According to r2SCAN+rVV10 with HSE06 band edges, the point defect Seᵢ in Cd₄SeS₃ in Pmn2₁, no. 31 (in the growth that favours it most) has a formation energy with Fermi level at valence band top (charge +3) of 1.47 eV, a formation energy with Fermi level at valence band top (charge +2) of 0.67 eV, a formation energy with Fermi level at valence band top (charge +1) of 0.93 eV, a formation energy with Fermi level at valence band top (charge 0) of 1.54 eV, a formation energy with Fermi level at valence band top (charge -1) of 4.30 eV and a formation energy with Fermi level at valence band top (charge -2) of 6.33 eV.

According to r2SCAN + spin-orbit coupling, conduction electrons in BiSbTe₂S in R3m, no. 160 (remark: The undoped crystal's own electrons and holes change the coefficient by 10 μV/K or more up to 10¹⁸ per cm³ at 300 K, up to 10¹⁹ at 600 K and up to 10¹⁹ at 900 K, and the second set's often at heavier doping and lower temperature too. Those values hang on the gap, and on giving electrons and holes the same relaxation time. r2SCAN usually makes a gap too narrow. HSE06 gives these bands a gap of 0.05 eV) has a highest power factor over relaxation time (900 K) of 23 ×10¹⁰ W/(m K² s).